Task: estimate the r²SCAN result for AuAl2.
Answer: ΔV/V on formation from the elements 9.94 %, heat of formation -139.8 kJ/mol and energy relative to the lowest-energy decomposition products -63 kJ/mol

Q: What does r²SCAN give for PtPb?
A: The ΔV/V on formation from the elements is -3.88 %, the heat of formation is -59.0 kJ/mol, the energy relative to the lowest-energy decomposition products is -30 kJ/mol, the E-modulus is 92.3 GPa, the K is 107 GPa and the shear modulus G is 34 GPa.

Q: What does r²SCAN give for Cu3Al with Ag substituted for 4 of the 18 Cu atoms (remark: it fails the test of stability)?
A: The ΔV/V on formation from the elements is -3.22 %, the heat of formation is -0.121 eV/atom and the energy relative to the lowest-energy decomposition products is 0.067 eV/atom.

Q: What does r²SCAN give for AgIn2 with Ga substituted for 3 of the 16 In atoms?
A: The ΔV/V on formation from the elements is -3.57 %, the heat of formation is -0.00765 eV/atom and the energy relative to the lowest-energy decomposition products is 0.032 eV/atom.

Task: estimate the r²SCAN result for the CoSb2-based alloy with site fractions of 2/8 Zn on the Co sublattice and 2/16 Sn on the Sb sublattice (remark: it fails the test of stability).
Answer: ΔV/V on formation from the elements -12.19 %, heat of formation -0.0304 eV/atom and energy relative to the lowest-energy decomposition products 0.0939 eV/atom

Q: What does r²SCAN give for Ni3Sn with Cu substituted for 2 of the 18 Ni atoms?
A: The ΔV/V on formation from the elements is -14.82 %, the heat of formation is -0.1430 eV/atom and the energy relative to the lowest-energy decomposition products is 0.0230 eV/atom.

Q: What does r²SCAN give for Ni2Al3 with Fe on 1 of 8 Ni sites?
A: The ΔV/V on formation from the elements is -1.34 %, the heat of formation is -0.561 eV/atom and the energy relative to the lowest-energy decomposition products is 0.022 eV/atom.

Q: What does r²SCAN give for Pt2Al3 with Co on 2 of 8 Pt sites and Pb on 1 of 12 Al sites (remark: it fails the test of stability)?
A: The ΔV/V on formation from the elements is -1.09 %, the heat of formation is -0.805 eV/atom and the energy relative to the lowest-energy decomposition products is 0.11 eV/atom.

Q: What does r²SCAN give for Ni3In7 with Pt on 1 of 6 Ni sites and Bi on 3 of 14 In sites (remark: it fails the test of stability)?
A: The ΔV/V on formation from the elements is -11.33 %, the heat of formation is -0.1394 eV/atom and the energy relative to the lowest-energy decomposition products is 0.0958 eV/atom.

Q: What does r²SCAN give for PtGa?
A: The ΔV/V on formation from the elements is -13.7 %, the heat of formation is -130.4 kJ/mol, the energy relative to the lowest-energy decomposition products is -11.0 kJ/mol, the E-modulus is 168 GPa, the K is 191 GPa and the shear modulus G is 62 GPa.

Task: estimate the r²SCAN result for Pd2Sn with Cu substituted for 2 of the 16 Pd atoms.
Answer: ΔV/V on formation from the elements -11.8 %, heat of formation -0.500 eV/atom and energy relative to the lowest-energy decomposition products 0.030 eV/atom

Task: estimate the r²SCAN result for the Cu3Sn-based alloy with site fractions of 12/30 Ni on the Cu sublattice and 1/10 Zn on the Sn sublattice.
Answer: ΔV/V on formation from the elements -11.66 %, heat of formation -0.0755 eV/atom and energy relative to the lowest-energy decomposition products 0.0718 eV/atom